Computed values

r²SCAN run on tetragonal TiCo3Ga4 (P4/mmm) finished: volume of the conventional unit cell (8 atoms) = 99.88 Å³, volume per atom = 12.48 Å³
r²SCAN run on monoclinic SnTe5 (P2/m) finished: volume of the conventional unit cell = 198.5 Å³, number of atoms in the cell = 6, volume per atom = 33.08 Å³
PBE run on cubic rubidium fluoride (F-43m) finished: volume of the conventional unit cell = 248.4 Å³, number of atoms in the cell = 8
r²SCAN run on trigonal Ti3GaAl2 (P-3m1) finished: volume of the conventional unit cell (6 atoms) = 95.88 Å³
r2SCAN+D3(BJ) run on monoclinic C2HgN2S2 (C2/m) finished: volume of the conventional unit cell (Z = 2) = 271.8 Å³, volume per atom = 19.41 Å³
r²SCAN run on monoclinic scandium(III) oxide (Cm) finished: volume of the conventional unit cell (20 atoms) = 255.6 Å³, volume per atom = 12.78 Å³
PBE run on CrPO2S2 (Cmmm) finished: volume of the conventional unit cell = 154.5 Å³, number of atoms in the cell = 12, volume per atom = 12.87 Å³
r²SCAN run on trigonal InAl2BAs4 (P3m1) finished: volume of the conventional unit cell = 175.8 Å³, number of atoms in the cell = 8
r2SCAN+D3(BJ) run on ZrTe5 (Cmcm) finished: volume of the conventional unit cell (24 atoms) = 809.8 Å³, volume per atom = 33.74 Å³
HSE06 run on cubic VTaNbIr (F-43m) finished: volume of the conventional unit cell = 246.4 Å³, number of atoms in the cell = 16
r²SCAN run on orthorhombic Y2CrO6 (Ccce) finished: volume of the conventional unit cell = 451.8 Å³, number of atoms in the cell = 36, volume per atom = 12.55 Å³
r²SCAN run on Ni23B6 (Fm-3m) finished: volume of the conventional unit cell = 1104 Å³, number of atoms in the cell = 116
MACE-MPA-0 (machine-learned potential) run on double perovskite Sr2ZnMoO6 (I4/m) finished: volume of the conventional unit cell (Z = 2) = 258.9 Å³
r²SCAN run on hexagonal Fe2Co2GaBi (P-6) finished: volume of the conventional unit cell = 286.2 Å³, number of atoms in the cell = 18
GFN1-xTB (tight binding) run on rock-salt TiC (Fm-3m) finished: volume of the conventional unit cell (8 atoms) = 78.38 Å³
MACE-MPA-0 (machine-learned potential) run on monoclinic Ti4Ga2Sn3Ge3 (Cm) finished: volume of the conventional unit cell = 426.1 Å³, number of atoms in the cell = 24
r2SCAN+D3(BJ) run on trigonal TiV3In2B2 (P3m1) finished: volume of the conventional unit cell = 113.6 Å³, number of formula units Z = 1
r²SCAN run on tetragonal La2Pt3CuSi4 (P-4m2) finished: volume of the conventional unit cell (Z = 1) = 180.7 Å³
PBE run on rhombohedral BiFe2AlO6 (R3) finished: volume of the conventional unit cell (hexagonal axes) = 339.6 Å³, number of atoms in the cell = 30
HSE12s run on orthorhombic copper dialuminide (Cmcm) finished: volume of the conventional unit cell (Z = 4) = 177.5 Å³
SevenNet-0 (machine-learned potential) run on tetragonal Mg2NdSi2 (P4/mmm) finished: volume of the conventional unit cell = 105.3 Å³, number of atoms in the cell = 5
PBEsol run on Au5Al3 (Cmmm) finished: volume of the conventional unit cell = 259.3 Å³, number of formula units Z = 2
r²SCAN run on ZnCu3 (Fm-3m) finished: volume of the conventional unit cell (Z = 4) = 190.7 Å³
r²SCAN run on hexagonal TaW3N4 (P-6m2) finished: volume of the conventional unit cell = 82.62 Å³, number of atoms in the cell = 8, volume per atom = 10.33 Å³
PBE0 run on Ba2Hf7O16 (R-3) finished: volume of the conventional unit cell (hexagonal axes, Z = 3) = 969.0 Å³
r²SCAN run on tetragonal RbInTe2 (I4/mcm) finished: volume of the conventional unit cell = 599.0 Å³, number of atoms in the cell = 16, volume per atom = 37.44 Å³
r²SCAN run on tetragonal LiPrTiO4 (P4/nmm) finished: volume of the conventional unit cell = 169.1 Å³, number of atoms in the cell = 14, volume per atom = 12.08 Å³
r2SCAN+rVV10 run on hexagonal YAuPb (P6_3/mmc) finished: volume of the conventional unit cell (6 atoms) = 145.1 Å³, volume per atom = 24.19 Å³
PBEsol+D3 run on trigonal BaTlO6I (P312) finished: volume of the conventional unit cell = 152.0 Å³, number of atoms in the cell = 9
PBEsol run on tetragonal CaPd4In2 (P4_2/mnm) finished: volume of the conventional unit cell (Z = 2) = 264.2 Å³
vdW-DF-C09 run on 3R-MoSSe (R3m) finished: volume of the conventional unit cell (hexagonal axes) = 167.4 Å³, number of formula units Z = 3
r²SCAN run on TaN (I41md) finished: volume of the conventional unit cell (8 atoms) = 86.19 Å³, volume per atom = 10.77 Å³